PBEsol+DMFT predicts that tetragonal Co5NbTi4 [No. 123] (at 12 GPa) has a largest lasting moment of a d shell in the paramagnet of 0.367 μB, a largest instantaneous moment of a d shell of 1.742 μB and a mass enhancement of the quasiparticles of 1.429.

PBEsol+DMFT gives Ta3RuV2N6 [P-6] a largest lasting moment of a d shell in the paramagnet of 0.347 μB, a largest instantaneous moment of a d shell of 1.715 μB and a mass enhancement of the quasiparticles of 1.286.

PBEsol+DMFT predicts that trigonal Al2Fe3Si [No. 164] (-1% biaxial strain in the (0001) plane) has a largest lasting moment of a d shell in the paramagnet of 0.308 μB, a largest instantaneous moment of a d shell of 1.623 μB and a mass enhancement of the quasiparticles of 1.431.

PBEsol+DMFT gives WRuCoNi [Pmmm] (+2% biaxial strain in the (001) plane) a largest lasting moment of a d shell in the paramagnet of 0.432 μB, a largest instantaneous moment of a d shell of 1.517 μB and a mass enhancement of the quasiparticles of 1.562.

PBEsol+DMFT predicts that L12 Pt3V (+2% biaxial strain in the (001) plane) has a largest lasting moment of a d shell in the paramagnet of 1.331 μB, a largest instantaneous moment of a d shell of 2.206 μB and a mass enhancement of the quasiparticles of 2.059.

PBEsol+DMFT predicts that rhombohedral FeLa2MgS6 [No. 148] has a largest lasting moment of a d shell in the paramagnet of 2.186 μB and a largest instantaneous moment of a d shell of 2.520 μB.

PBEsol+DMFT predicts that monoclinic Mg2MoSe8W [No. 5] has a largest lasting moment of a d shell in the paramagnet of 0.058 μB and a largest instantaneous moment of a d shell of 1.778 μB.

PBEsol+DMFT predicts that trigonal Hf2NbSe3Te3 [No. 156] has a largest lasting moment of a d shell in the paramagnet of 0.298 μB, a largest instantaneous moment of a d shell of 1.766 μB and a mass enhancement of the quasiparticles of 1.152.